{"formula": "Ca2AgGeSi2", "sg": "Fmmm", "xc": "r²SCAN", "nearest-neighbour Si–Si distance [Å]": 2.31, "minimum Ge–Si interatomic distance [Å]": 2.39, "minimum Ag–Si interatomic distance [Å]": 2.44, "minimum Ca–Ge interatomic distance [Å]": 3.17, "minimum Ca–Ag interatomic distance [Å]": 3.22}
{"formula": "Y2MgSe", "sg": "R-3m", "xc": "r2SCAN+rVV10", "imaginary part of the interband dielectric function at 0.5 eV": 28, "imaginary part of the interband dielectric function at 0.75 eV": 33, "imaginary part of the interband dielectric function at 1 eV": 29, "imaginary part of the interband dielectric function at 1.25 eV": 13, "imaginary part of the interband dielectric function at 1.5 eV": 9.9, "imaginary part of the interband dielectric function at 2 eV": 16}
{"formula": "Pt2Mo-type Ni₂V", "sg": "Immm", "xc": "GGA-PBEsol", "electron-phonon resistivity at 300 K [μΩ·cm]": 13.7}
{"formula": "HfY₂MgO₆", "sg": "R3̄", "case": "fixed MgLa₂HfO₆ cell", "xc": "DD-RSH-CAM", "calculated minimum direct energy gap [eV]": 6.910}
{"formula": "Tl₂I₃O₉", "sg": "P1̄", "xc": "r2SCAN shifted to the HSE06 gap", "long-wavelength refractive index": 2.09, "electronic part of the relative permittivity (εel)": 4.38, "refractive index at a wavelength of 589 nm": 2.18, "zero-frequency electronic birefringence Δn(0)": 0.142, "birefringence at a wavelength of 589 nm": 0.167, "Abbe's number": 17}
{"formula": "AlFeMgO₄", "sg": "Imma", "xc": "r2SCAN+U", "energy above the convex hull [meV atom⁻¹]": 31, "density [g/cm3]": 4.10}
{"formula": "BaB2O4", "sg": "Pbcn", "xc": "r²SCAN", "average Bader charge of Ba [e]": 1.67, "average Bader charge of B [e]": 2.42, "average Bader charge of O [e]": -1.63}
{"formula": "Fe₂Ba₂O₅", "sg": "P4/mmm", "xc": "r2SCAN+U", "energy above the convex hull [meV atom⁻¹]": 44, "density [g/cm3]": 6.00}